## LaPdGa (P-6m2)
HSE06 results
cell volume V (3 atoms): 69.37 Å³